Calculated properties

Within r2SCAN meta-GGA, monoclinic Zr<sub>4</sub>Si<sub>3</sub>Ge<sub>5</sub> [Cm, no. 8] is found to have a unit cell volume (24 atoms) of 424.6 Å³ and a volume per atom of 17.69 Å³.

Within r2SCAN meta-GGA, rhombohedral SrCa<sub>3</sub>Ni<sub>13</sub> [R3m, no. 160] is found to have a volume of the unit cell (hexagonal axes) of 785.4 Å³ and a number of atoms in the cell of 51.

Ba2SrMoO6 [P21/c] was studied in r2SCAN meta-GGA, where its cell volume V equals 315.6 Å³, its number of formula units Z equals 2 and its volume per atom equals 15.78 Å³.

Within HSE06 hybrid DFT, monoclinic Mg<sub>2</sub>AlNb<sub>6</sub>C<sub>3</sub> [Cm, no. 8] is found to have a cell volume V (24 atoms) of 365.7 Å³ and a volume per atom of 15.24 Å³.

wurtzite CdSe was studied in LAK, where its unit cell volume (Z = 2) equals 121.9 Å³ and its volume per atom equals 30.48 Å³.

Within revPBE, trigonal FeI<sub>2</sub> [P-3m1, no. 164] (remark: it relaxed far from the starting structure) is found to have a cell volume V of 137.1 Å³ and a number of atoms in the cell of 3.

monoclinic MgSnGe<sub>2</sub>O<sub>6</sub> [C2/c, no. 15] was studied in r2SCAN meta-GGA, where its unit cell volume (40 atoms) equals 572.0 Å³ and its volume per atom equals 14.30 Å³.

rhombohedral Pb<sub>3</sub>Zn<sub>2</sub>Se<sub>2</sub>Te<sub>3</sub> [R3m, no. 160] was studied in r2SCAN meta-GGA, where its cell volume (hexagonal axes) equals 902.4 Å³ and its number of formula units Z equals 3.

rock-salt VC [Fm-3m] was studied in r2SCAN meta-GGA, where its cell volume (8 atoms) equals 71.20 Å³ and its volume per atom equals 8.900 Å³.

Within r2SCAN meta-GGA, monoclinic LiSr<sub>2</sub>AlAs<sub>2</sub>Se [P2/m, no. 10] is found to have a volume of the unit cell of 351.1 Å³, a number of formula units Z of 2 and a volume per atom of 25.08 Å³.

T′-phase La<sub>2</sub>CuO<sub>4</sub> was studied in r2SCAN+D4, where its volume of the unit cell equals 199.5 Å³ and its number of atoms in the cell equals 14.

cubic Li<sub>3</sub>InF<sub>6</sub> [Fm-3m, no. 225] was studied in GGA-PBEsol, where its unit cell volume (40 atoms) equals 505.7 Å³.

tetragonal LaCu<sub>2</sub>Ge<sub>2</sub> [I4/mmm, no. 139] was studied in GGA-PBEsol, where its cell volume V equals 175.8 Å³, its number of atoms in the cell equals 10 and its volume per atom equals 17.58 Å³.

rhombohedral CuIn<sub>31</sub>P<sub>31</sub>I [R3m, no. 160] was studied in r2SCAN+rVV10, where its unit cell volume (hexagonal axes) equals 4908 Å³ and its number of formula units Z equals 3.

tetragonal Pd<sub>3</sub>FeAg<sub>2</sub> [P4/mmm, no. 123] was studied in GGA-PBEsol (remark: doubtful: it relaxed to a cell whose proportions differ from the given one's by over 8%), where its unit-cell volume (6 atoms) equals 88.71 Å³.

Within GGA-PBEsol, tetragonal ZrTiO<sub>4</sub> [I-4m2, no. 119] is found to have a unit cell volume (12 atoms) of 152.9 Å³.

Within r2SCAN meta-GGA, rhombohedral Sr<sub>5</sub>InAl<sub>8</sub> [R-3m, no. 166] is found to have a unit-cell volume (hexagonal axes, 42 atoms) of 1082 Å³ and a volume per atom of 25.75 Å³.

monoclinic La<sub>3</sub>YSn<sub>4</sub> [Cm, no. 8] was studied in GGA-PBEsol, where its unit-cell volume (16 atoms) equals 478.3 Å³.

Within r2SCAN+rVV10, Cu2Sn2O5 [P4/mmm] is found to have a volume of the conventional unit cell (Z = 1) of 131.0 Å³.

HoMnSn2 [P21/m] was studied in r2SCAN meta-GGA, where its conventional cell volume (Z = 2) equals 191.0 Å³ and its volume per atom equals 23.88 Å³.

AgAlGeSe3S [P1] was studied in HSE06 hybrid DFT, where its unit-cell volume (7 atoms) equals 173.7 Å³.

Within SCAN, cubic BaTaO<sub>3</sub> [Pm-3m, no. 221] is found to have a cell volume of 68.59 Å³ and a number of formula units Z of 1.

Within GGA-PBEsol, orthorhombic Ti<sub>5</sub>NbC<sub>2</sub>As<sub>2</sub> [Amm2, no. 38] is found to have a cell volume V (Z = 2) of 270.5 Å³.

Within GGA-PBEsol, orthorhombic Zr<sub>2</sub>Co<sub>3</sub>NiSi<sub>4</sub> [C222, no. 21] is found to have a volume of the conventional unit cell (20 atoms) of 264.1 Å³.

orthorhombic Sb<sub>2</sub>Se<sub>3</sub> was studied in r2SCAN+rVV10, where its volume of the conventional unit cell equals 556.2 Å³, its number of formula units Z equals 4 and its volume per atom equals 27.81 Å³.

Within LAK, cubic NiSnGe [F-43m, no. 216] is found to have a unit cell volume (Z = 4) of 222.8 Å³ and a volume per atom of 18.56 Å³.

monoclinic Sn<sub>2</sub>Si<sub>3</sub> [C2/m, no. 12] was studied in GFN1-xTB (tight binding), where its cell volume V equals 505.9 Å³ and its number of atoms in the cell equals 20.

Sr6SnO8 [Fm-3m] was studied in HSE06 hybrid DFT, where its unit-cell volume equals 1042 Å³ and its number of atoms in the cell equals 60.

Within SevenNet-l3i5 (machine-learned potential), VP [Cmcm] (remark: doubtful: it relaxed to a cell whose proportions differ from the given one's by over 8%) is found to have a volume of the unit cell (Z = 4) of 106.1 Å³.

altaite (PbTe) was studied in GGA-PBEsol, where its volume of the unit cell (Z = 4) equals 267.3 Å³.

trigonal In<sub>3</sub>Ga<sub>2</sub>AlN<sub>6</sub> [P3m1, no. 156] was studied in GFN1-xTB (tight binding), where its unit-cell volume (12 atoms) equals 178.8 Å³.

Within PET-MAD-S 1.6 (machine-learned potential), orthorhombic PbAg<sub>2</sub>SnS<sub>4</sub> [Imma, no. 74] is found to have a cell volume V of 688.9 Å³, a number of formula units Z of 4 and a volume per atom of 21.53 Å³.